Computed values

HSE06 + spin-orbit coupling gives holes in the valence band of Zr3Sn2S8 (C2/m, #12) a (PF/τ)_max (300 K, abs(S) ≥ 100 μV/K) of 7.6 ×10¹⁰ W/(m K² s).
r²SCAN, against HSE06's band edges predicts that Sb on Se's site in CdBe2Se3 (Fdd2) has an acceptor ionization energy of 1.38 eV and a min(ET − EV, EC − ET) for the deepest defect level of 1.38 eV.
r2SCAN predicts that YZnAsO (R-3m, #166) (at a temperature of 600 K) has a cubic-to-harmonic force ratio in percent at classical thermal displacements of 26, a percent of heat-carrying phonon scattering due to four-phonon processes of 14 and a tunnelling contribution as a percentage of thermal conductivity of 10.
r2SCAN predicts that Sc5TiAl4 (P4/mmm, #123) has an occupation n_3d per Sc atom of 2.0, a band center ε_3d − EF of occupied Sc states of -1.59 eV, an occupation n_3d per Ti atom of 2.9, a band center ε_3d − EF of occupied Ti states of -0.87 eV, an occupation n_3p per Al atom of 2.4 and a band center ε_3p − EF of occupied Al states of -2.54 eV.